Calculations on TiW₅AlCu (space group Pmm2) with DFT (PBEsol) yield a volume of the unit cell (8 atoms) of 119.5 Å³.
With PET-OMat-S (machine-learned potential), we obtain for Li2CdSiGe2 (space group R3m) a cell volume (hexagonal axes, 18 atoms) of 348.9 Å³ and a volume per atom of 19.38 Å³.
Calculations on Cu2NiSn (space group Fm-3m) with r2SCAN0 yield a volume of the conventional unit cell (Z = 4) of 214.4 Å³.
Calculations on lithium aluminate (LiAlO₂) (space group P6₃/mmc) with HSE06 hybrid DFT yield a cell volume V (Z = 2) of 77.34 Å³.
Calculations on MgZrN2 (space group Pnma) with r2SCAN meta-GGA yield a unit cell volume of 212.4 Å³ and a number of atoms in the cell of 16.
With DFT (PBEsol), we obtain for NbAuAl (space group P-6m2) a cell volume V of 49.70 Å³, a number of atoms in the cell of 3 and a volume per atom of 16.57 Å³.
With rev-vdW-DF2, we obtain for HfZrSe₃Te (space group P3m1) a unit cell volume of 159.6 Å³ and a number of formula units Z of 1.
With r2SCAN+SOC, we obtain for K2SnHfSe4 (space group P2/m) a volume of the unit cell of 225.6 Å³ and a number of atoms in the cell of 8.